First-principles data

Formula & Space group & Theory & Result \\
\hline
TlCuSc2S4 & P2/m & r2SCAN+rVV10 & volume of the unit cell 325.6 Å³; number of atoms in the cell 16; volume per atom 20.35 Å³ \\
Hf2WCoB4 & Immm & PBE & volume of the unit cell (16 atoms) 188.5 Å³; volume per atom 11.78 Å³ \\
Al2AsIn2P3 & P3m1, No. 156 & r2SCAN & volume of the unit cell 189.4 Å³; number of formula units Z 1 \\
CrN4TaTi2 & P2/m, No. 10 & r2SCAN & volume of the unit cell (8 atoms) 77.91 Å³ \\
CoS4V2 & C2/m, No. 12 & r2SCAN & volume of the unit cell (Z = 2) 226.7 Å³ \\
La2ScPt3Si4 & P-4m2 & r2SCAN & volume of the unit cell 192.2 Å³; number of atoms in the cell 10 \\
Pd2Se & C2/c & r2SCAN & volume of the unit cell 198.1 Å³; number of atoms in the cell 12 \\
FO5V3 & Pc, No. 7 & r2SCAN+U & volume of the unit cell 183.6 Å³; number of formula units Z 2; volume per atom 10.20 Å³ \\
Cd(OH)2·H2O & Cm & r2SCAN+D4 & volume of the unit cell (16 atoms) 140.3 Å³ \\
CuGaV2 & P4/mmm, No. 123 & HSE06 & volume of the unit cell 51.80 Å³; number of atoms in the cell 4 \\
Al2CaGa2 & Imm2, No. 44 & MACE-MPA-0 (machine-learned potential) & volume of the unit cell (10 atoms) 203.3 Å³; volume per atom 20.33 Å³ \\
monoclinic Al2Lu4O9 & - & r2SCAN0 & volume of the unit cell 768.6 Å³; number of formula units Z 4 \\
δ-AlHO2 & Pmn2_1, No. 31 & PBE0 & volume of the unit cell (8 atoms) 56.40 Å³ \\
AuCuGeLa2SnZn4 & Amm2, No. 38 & PET-OMAD-S (machine-learned potential) & volume of the unit cell (Z = 2) 395.0 Å³ \\
Ba2LaO6Ta & Pmm2, No. 25 & WC & volume of the unit cell (10 atoms) 178.1 Å³; volume per atom 17.81 Å³ \\
S2Se6Sn3W & P2/m, No. 10 & r2SCAN+rVV10 & volume of the unit cell (Z = 1) 295.7 Å³ \\